Simulation summary

With r2SCAN+rVV10, we obtain for TaN(10−11) (ε-TaN type) with a Mo(110) overlayer a W_sep of 4.10 J m-2, an interfacial work of adhesion (bounded above by 2γ of the metal) of 4.10 J m-2, an angle of contact of 78 deg and a separation between the metal and substrate slabs of 1.49 angstrom.

With HSE06, we obtain for Sb on Se's site in Ga2TeSe4 (I4/m) a donor level (1+/0) above Ev of 0.28 eV, a donor level (1+/0) below Ec of 1.92 eV, an acceptor level (0/1-) above Ev of 0.53 eV and an acceptor level (0/1-) below Ec of 1.67 eV.

Calculations on CsCl-type TiTc(110) deposited on cubic Si(110) with r2SCAN+rVV10 (remark: this method failed a lab check: work of separation) yield a W_sep of 4.35 J m-2.

Calculations on MgNi2TeO6 (P2_1/c) (at 300 K) with r2SCAN+U yield a lattice contribution to the thermal conductivity of 2.3 W m⁻¹ K⁻¹, a lattice thermal conductivity κ_pure of isotopically pure material of 2.3 W m⁻¹ K⁻¹, a κL at 100 nm grain size of 1.9 W m⁻¹ K⁻¹, a thermal diffusivity due to phonons of 0.78 mm²/s, a constant-volume heat capacity of 2.97 MJ/(m³ K) and a heat-capacity-weighted anharmonic linewidth-to-frequency ratio in percent of 6.3.

Calculations on SrPO3F (strontium monofluorophosphate) (P2_1/c) (at 600 K) with r2SCAN yield a κL at 100 nm grain size of 1.1 W m⁻¹ K⁻¹ and a constant-volume heat capacity of 2.68 MJ/(m³ K).

With r2SCAN+U+rVV10, we obtain for Ca2Ni3O8 (R-3m) a shear modulus μ of 62 GPa and an elastic modulus (E) of 162 GPa.

With r2SCAN, we obtain for Au4SnSb3 (Pm-3m) an optical absorption per unit volume of a small spherical particle in water between 400 and 700 nm of 6.8 μm²/μm³ and an optical absorption per unit volume of a small spherical particle in water between 700 and 1350 nm of 1.9 μm²/μm³.

With r2SCAN+rVV10, we obtain for CdAlBiTe (R3m) (at 600 K) a cubic anharmonicity of the forces at classical thermal amplitudes as a percentage of the harmonic term of 29, a percentage of the inverse lifetime of heat-carrying phonons due to four-phonon collisions of 39 and a percent of lattice heat conduction due to interband phonon tunneling of 2.

Calculations on CsNaCdO2 (C2/m) with PBEsol yield a static dielectric constant κ of 13.0.

Calculations on SrCuBi (P6_3/mmc) with r2SCAN yield a K0 of 46 GPa.

With r2SCAN+rVV10, we obtain for Cs3Pr2PmSe6 (C2/m) a ΔHf of -2.03 eV/atom.

With r2SCAN+rVV10, we obtain for the (010) surface of B2F4 (P21/c) a surface energy γ of 0.16 J m-2.

With r2SCAN with spin–orbit coupling, we obtain for AgBO2 (silver metaborate) (I-42d) a S_undoped(900 K) of -773 μV K⁻¹.

With r2SCAN, we obtain for Co3Ni2Pt2 (C2/m) (remark: metallic, and in good metals electrons carry most of the heat) a bulk/shear modulus ratio of 2.43, a P-wave velocity VP of 5.06 km/s, a transverse wave speed cT of 2.61 km/s, a Debye velocity of 2.92 km/s, a ΘD of 378 K and a minimal lattice thermal conductivity (k_min) of 1.1 W m⁻¹ K⁻¹.

With r2SCAN, we obtain for La3Ag2Al7 (R-3m) a D(EF) of 0.41 per eV per atom.

With r2SCAN+rVV10, we obtain for Fm-3m Rh(111) on Pnma Sb2Se3(100) (remark: this method failed a lab check: work of separation) a W_sep of 2.14 J m-2.

With HSE06, we obtain for In5As3S3 (Pmm2) a computed VBM–CBM gap of 1.00 eV.

Calculations on Sc2ZrTiAu8 (I4/mmm) with PBEsol yield an electronic DOS in a window of about ±0.4 eV centered on the Fermi energy of 0.425 states/eV per atom, an electron spin polarization in an energy window around EF of 11.86 %, a G_VRH of 50.59 GPa, a VRH Young's modulus of 136.9 GPa, a C11 of 280.3 GPa and a C12 of 57.71 GPa.

Calculations on MgTiIn (Pmmn) with r2SCAN yield an absolute value of eQV_zz/h at the titanium nucleus of 14.2 MHz, a maximum titanium nuclear quadrupole resonance (NQR) frequency of 2.80 MHz, a principal component of the electric field gradient at the indium site of 4.68 ×10²¹ V/m², an asymmetry parameter η of the In EFG tensor of 0.24, an absolute value of eQV_zz/h at the indium nucleus of 87.3 MHz and a maximum indium nuclear quadrupole resonance (NQR) frequency of 14.5 MHz.

Calculations on Bi3(Se2O5)(SeO3)3F (P2_1) with r2SCAN (remark: signs depend on the cell's orientation) yield a piezoelectric strain tensor component d34 of -4.2 pC/N and a piezoelectric strain tensor component d36 of 1.9 pC/N.

With PBEsol, we obtain for SnAgIn (P4/nmm) a softest optical mode frequency at q = 0 (negative if unstable) of 39.03 cm⁻¹.

Calculations on the neutral point defect V(Sr) in SrPt4Ga2 (P4_2/mnm) (28-atom cell, from the pure elements) with r2SCAN yield an E_f of 3.06 eV.

With r2SCAN, we obtain for amorphous Fe–Co–B–P (41 at.% Fe, 28 at.% Co, 19 at.% B and 12 at.% P) (remark: a learned potential made the glass; this method failed its lab check) a κph at room temperature of 0.83 W m⁻¹ K⁻¹.

Calculations on Ta4GaGeC2 (P-6m2) with PBEsol yield an electronic DOS in a window of about ±0.4 eV centered on the Fermi energy of 0.387 states/eV per atom.

With r2SCAN, we obtain for ScTa3Ru4 (Pmmm) a worst-axis ρ0λ of 17.1 ×10⁻¹⁶ Ω m² and a transport spin polarization Pt of 6 %.

With r2SCAN shifted to the HSE06 gap, we obtain for Ca4MnN4 (Pnma) a long-wavelength limit of the optical refractive index n∞ of 2.36, an optical dielectric constant of 5.59, a refractive index n (λ = 589 nm) of 2.88, a double refraction at long wavelengths of 0.193, a refractive-index anisotropy at 589 nm of 0.779 and a direct optical absorption onset E_onset at 1 μm⁻¹ of 2.02 eV.

Calculations on La3Y3Si4 (Amm2) with r2SCAN yield a D(EF) of 0.70 per eV per atom.

Calculations on CaIr3Ge2 (P6/mmm) with r2SCAN yield an ε2 at 0.5 eV excluding the intraband (Drude) term of 22, an ε2 at 0.75 eV excluding the intraband (Drude) term of 28, an ε2 at 1 eV excluding the intraband (Drude) term of 31, an ε2 at 1.25 eV excluding the intraband (Drude) term of 25, an ε2 at 1.5 eV excluding the intraband (Drude) term of 16 and an ε2 at 2 eV excluding the intraband (Drude) term of 15.

With r2SCAN, we obtain for Ba2Pd2Cu15 (R-3m) a principal component of the electric field gradient at the barium site of 5.70 ×10²¹ V/m², an asymmetry parameter η of the Ba EFG tensor of 0.00, an absolute value of eQV_zz/h at the barium nucleus of 32.5 MHz, a maximum barium nuclear quadrupole resonance (NQR) frequency of 16.3 MHz, a principal component of the electric field gradient at the palladium site of 4.82 ×10²¹ V/m² and an asymmetry parameter η of the Pd EFG tensor of 0.00.

With r2SCAN, we obtain for ZnRuTeO6 (P4_2nm) a band-gap shift per unit pressure of -3.6 meV/GPa, a computed ∂Eg/∂(ln V) of 0.74 eV, a computed dE_g^dir/d ln V of 0.50 eV, a d ln μ/d ln V of the magnetic moment μ of 0.26 and a bulk modulus of elasticity of 203 GPa.

Calculations on Ti3RhIr2Ga3 (P-62m) with r2SCAN yield an optical absorption per unit volume of a small spherical particle in water between 400 and 700 nm of 10 μm²/μm³ and an optical absorption per unit volume of a small spherical particle in water between 700 and 1350 nm of 2.1 μm²/μm³.

With r2SCAN, we obtain for Heusler YCu2In an average Y Bader charge of 1.57 e, an average Cu Bader charge of -0.66 e and an average In Bader charge of -0.25 e.